DFT results

According to r2SCAN, Ti6Fe5Ga (space group Immm, orthorhombic) has a volume of the unit cell of 333.8 Å³ and a number of atoms in the cell of 24.

At the PBEsol level, Nb3VAu2 (space group P-1, triclinic) shows a volume of the unit cell of 197.6 Å³ and a number of atoms in the cell of 12.

At the MS2 level, Nb2CAs MAX phase shows a volume of the unit cell of 113.3 Å³ and a number of atoms in the cell of 8.

According to r2SCAN, K2ZnS2 (space group Ibam, orthorhombic) has a volume of the unit cell of 523.4 Å³, a number of formula units Z of 4 and a volume per atom of 26.17 Å³.

According to r2SCAN, La2NiGa4Sn2 (space group I4/mmm) has a volume of the unit cell (18 atoms) of 390.1 Å³ and a volume per atom of 21.67 Å³.

According to r2SCAN, tetragonal potassium metaniobate has a volume of the unit cell of 64.91 Å³, a number of formula units Z of 1 and a volume per atom of 12.98 Å³.

According to r2SCAN, FeGaO4 (space group I41md, tetragonal) has a volume of the unit cell of 227.3 Å³ and a number of atoms in the cell of 24.

At the MACE-MPA-0 (machine-learned potential) level, columbium carbide (NbC) (space group P-6m2, hexagonal) shows a volume of the unit cell of 23.51 Å³ and a number of atoms in the cell of 2.

According to r2SCAN, NbPd2 (space group C2/m, monoclinic) has a volume of the unit cell (Z = 2) of 93.42 Å³.

According to r2SCAN, MoIrAu (space group P21/m) has a volume of the unit cell (Z = 2) of 92.84 Å³.

At the PBE level, PtNiGeSi (space group Pmn21, orthorhombic) shows a volume of the unit cell (Z = 2) of 117.4 Å³ and a volume per atom of 14.68 Å³.

At the PBEsol level, AuCu3-type LaBi3 shows a volume of the unit cell of 120.3 Å³, a number of formula units Z of 1 and a volume per atom of 30.08 Å³.

At the r²SCANh level, orthorhombic calcium metagermanate perovskite shows a volume of the unit cell of 205.0 Å³ and a number of formula units Z of 4.

According to HSE06, ordered FrBr0.4I0.6 (space group C2/m, monoclinic) has a volume of the unit cell (20 atoms) of 1174 Å³.

According to r2SCAN, LiSmS2 (space group R-3m, rhombohedral) has a volume of the unit cell (hexagonal axes) of 256.2 Å³, a number of formula units Z of 3 and a volume per atom of 21.35 Å³.

According to PBEsol, at 300 K with vibrations, on the crystal relaxed again in that, zircon dysprosium orthovanadate has a volume of the unit cell of 316.8 Å³, a number of atoms in the cell of 24 and a volume per atom of 13.20 Å³.